DFT results

When CsIBrF (P4mm) is calculated with r²SCAN+rVV10, the formation energy is -1.55 eV per atom.